First-principles data

| crystal | symmetry | system | functional | remark | result |
|---|---|---|---|---|---|
| orthorhombic GaInPd | Pnma | - | r2SCAN | - | nearest-neighbour bond length d(Pd–Ga) 2.59 Å; nearest-neighbour bond length d(Pd–In) 2.80 Å |
| BaMg4In2 | P42/mnm | - | r2SCAN | - | real part of the dielectric function at 633 nm -12; Im(ε) at 633 nm 22 |
| Ca2SnSe4 | Pbam | - | r2SCAN+rVV10 | - | ΔE_f -1.48 eV/atom |
| schreibersite (triiron phosphide) | - | - | r2SCAN | - | nearest-neighbour bond length d(Fe–P) 2.27 Å |
| Sr3InRhO6 | R-3c | La on Sr's site, in the growth that favours it most | r2SCAN with HSE06 band edges | further charges may be stable | energy of defect formation with the Fermi level at the gap centre 0.50 eV |
| orthorhombic Sc2Cu2O5 | Pna21 | - | r2SCAN | - | electron DOS effective mass 11 m_e; CB effective density of states at room temperature 8.8e+20 cm⁻³; energy of the next same-spin conduction band above the lowest conduction band 0.00 eV; m_h* 7.7 m_e; m_dh* 6.6 m_e; effective DOS N_v (T = 300 K) 4.3e+20 cm⁻³ |
| rhombohedral WMn3O6 | R-3 | - | PBEsol | not the ground state | absorption edge at α = 10 μm⁻¹ 0.957 eV; 589 nm refractive index 1.882; 193 nm refractive index 2.054 |
| face-centered cubic Pd(110)/cubic La2Hf2O7(110) contact | - | - | r2SCAN+rVV10 with HSE06 band edges | this method failed a lab check: a barrier's change between two metals on one substrate | electron barrier height 2.83 eV; hole barrier height 3.08 eV |
| amorphous La0.33Ta0.29Ti0.2Ge0.18Ox | - | - | r2SCAN+rVV10 | a learned potential made the glass; this method failed its lab check; its conductivities tend to be low | thermal conductivity at 100 K from Allen-Feldman theory 0.376 W/m·K; thermal conductivity at 150 K from Allen-Feldman theory 0.502 W/m·K; thermal conductivity at 200 K from Allen-Feldman theory 0.593 W/m·K; thermal conductivity at 250 K from Allen-Feldman theory 0.658 W/m·K; thermal conductivity at 400 K from Allen-Feldman theory 0.765 W/m·K; thermal conductivity at 500 K from Allen-Feldman theory 0.799 W/m·K |
| LaIr2Sn2 | P21/m | - | r2SCAN | - | average La Bader charge 1.64 e; average Ir Bader charge -1.29 e; average Sn Bader charge 0.47 e |
| orthorhombic TiYGe | Pnma | double counting: fixed, bands: pbesol, kelvin: 600 | PBEsol+DMFT at 600 K with a fixed double counting | - | magnetic-ion character at the poorer band edge in DMFT, set to 0 if gapless or if a wide band determines the gap 0.00 % |
| monoclinic MnAg4Sb2S6 | P21/c | Mössbauer signal from 121Sb nuclei | r2SCAN | - | Sb isomer shift relative to InSb -4.20 mm/s; Sb quadrupole coupling constant 10.70 mm/s; V_zz(Sb) -24.4 ×10²¹ V/m²; EFG asymmetry parameter η at the Sb site 0.18 |
| cubic RuTaAs | F-43m | N_As center | HSE06 | - | transition level ε(0/−) measured from the VBM 0.64 eV; transition level ε(0/−) measured down from the CBM 0.69 eV; transition level ε(−/2−) measured from the VBM 0.84 eV; transition level ε(−/2−) measured down from the CBM 0.49 eV; transition level ε(2−/3−) measured from the VBM 1.14 eV; transition level ε(2−/3−) measured down from the CBM 0.19 eV |
| monoclinic Ca3WO6 (tricalcium tungstate) | P21/c | V_Ca^{0} center, Wyckoff position 2a at (0, 0, 0), Ca-rich limit | r2SCAN | - | net moment change 0.0 μB |
| tetragonal PdLi2H4 | I4/mmm | - | SevenNet-l3i5 (machine-learned potential) | - | mean atomic volume 9.4 A^3/atom |
| MgAg2GeS4 | I-4 | - | DD-RSH-CAM | - | theoretical band-gap energy 2.88 eV |